Calculated properties

At the PET-MAD-S 1.6+D3(BJ) (machine-learned potential) level, rhombohedral Hf4Y3LaO14 in R-3m shows a cell volume V (hexagonal axes) of 870.3 Å³ and a number of atoms in the cell of 66. At the GGA-PBE level, trigonal Ga2PN in P3m1 shows a cell volume V (4 atoms) of 64.51 Å³. According to r²SCAN, tetragonal Al7Re8Si9 in P4mm has a cell volume V (24 atoms) of 321.8 Å³. At the MACE-MPA-0 (machine-learned potential) level, Sr2SnTiO6 in P4/mmm shows a cell volume V (Z = 1) of 130.4 Å³. According to DFT-LDA, orthorhombic ZnCa2O3 in Immm has a cell volume V (Z = 2) of 142.8 Å³ and a volume per atom of 11.90 Å³. According to revTPSS, rocksalt YAs in Fm-3m has a cell volume V (Z = 4) of 194.6 Å³. At the r²SCAN level, monoclinic InBiS2 in P21/m shows a cell volume V of 215.7 Å³ and a number of formula units Z of 2. According to optPBE-vdW, orthorhombic PdPt2LaCa2Ge3 in Amm2 has a cell volume V (18 atoms) of 376.8 Å³. According to r2SCAN+D4, orthorhombic Au in Cmcm has a cell volume V of 419.8 Å³, a number of atoms in the cell of 24 and a volume per atom of 17.49 Å³. At the r²SCAN level, LuInV2O8 in I-4 shows a cell volume V of 267.1 Å³ and a number of atoms in the cell of 24. According to PET-OMat-S (machine-learned potential), γ-Si3N4 has a cell volume V (Z = 8) of 472.2 Å³. According to r2SCAN+rVV10, tetragonal GaZn2Hf5 in I4/mmm has a cell volume V (Z = 2) of 297.3 Å³. At the rev-vdW-DF2 level, tetragonal Na2KBN2 in I4/mmm shows a cell volume V (12 atoms) of 182.8 Å³ and a volume per atom of 15.24 Å³. At the GGA-PBE level, HfSnSe4 in I41/a shows a cell volume V of 606.9 Å³ and a number of atoms in the cell of 24. At the r²SCAN level, monoclinic K4P4O8N4H4·4H2O in P21/c shows a cell volume V of 842.4 Å³ and a number of atoms in the cell of 72. According to MACE-MPA-0 (machine-learned potential), monoclinic InScN2 in Cm has a cell volume V of 244.3 Å³, a number of formula units Z of 4 and a volume per atom of 15.27 Å³. At the r²SCAN level, tetragonal Os6Sc9Te2 in P4mm shows a cell volume V of 347.8 Å³ and a number of atoms in the cell of 17. According to HSE, monoclinic BeCd2MgS4 in Pc has a cell volume V of 343.4 Å³ and a number of formula units Z of 2. According to vdW-DF-C09, monoclinic SnZrHf2Te8 in P2/m has a cell volume V of 365.0 Å³ and a number of formula units Z of 1. At the PET-MAD-S 1.6 (machine-learned potential) level, orthorhombic AlGa3PAs3 in Pmm2 shows a cell volume V (8 atoms) of 177.6 Å³. According to r²SCAN, monoclinic AlNaSe2 in C2/c has a cell volume V of 399.5 Å³ and a number of atoms in the cell of 16. According to r2SCAN+D4+SOC, tetragonal Fr5HF4 in I4/m has a cell volume V (20 atoms) of 590.2 Å³. According to PET-OMat-S (machine-learned potential), monoclinic HgCu2SiS3Se in Cm has a cell volume V of 327.7 Å³ and a number of atoms in the cell of 16. According to PET-OMAD-S (machine-learned potential), orthorhombic In3SiSn4 in Cmmm (remark: doubtful) has a cell volume V (16 atoms) of 394.7 Å³ and a volume per atom of 24.67 Å³. According to HSE, monoclinic BiO4I in P21 has a cell volume V of 195.6 Å³, a number of atoms in the cell of 12 and a volume per atom of 16.30 Å³. At the GGA-PBE level, Cs2KVF6 in Fm-3m shows a cell volume V (Z = 4) of 778.8 Å³. At the r2SCAN+rVV10 level, monoclinic Ta2NbO12P2F in P21/c shows a cell volume V of 514.1 Å³ and a number of formula units Z of 2. At the SevenNet-l3i5 (machine-learned potential) level, TaNb2Mo8 in C2/m shows a cell volume V (Z = 2) of 361.8 Å³ and a volume per atom of 16.44 Å³. At the r²SCAN level, orthorhombic Al3YN4 in Pmc21 shows a cell volume V (16 atoms) of 191.5 Å³. At the GGA-PBEsol level, cubic GaIrFe2 in Fm-3m shows a cell volume V of 201.4 Å³ and a number of atoms in the cell of 16. According to GGA-PBEsol, Ti2HfNbC4 in P4mm has a cell volume V of 86.49 Å³ and a number of formula units Z of 1. At the r2SCAN+rVV10 level, monoclinic YCs6Sb3 in P21/m shows a cell volume V (20 atoms) of 961.8 Å³ and a volume per atom of 48.09 Å³.